Calculated properties

formula  symmetry  system  theory  result
Y₂O₂(O₂)  C2/m, No. 12  (111̄) surface, terminated by O over O and Y  r2SCAN  displacement of surface oxygen atoms away from the middle of the slab -0.13 Å
L21 LaCu₂In(110) surface  -  terminated by LaCu₂In over LaCu₂In  r2SCAN  displacement of surface lanthanum atoms away from the middle of the slab 0.29 Å; displacement of surface copper atoms away from the middle of the slab -0.18 Å; displacement of surface indium atoms away from the middle of the slab -0.16 Å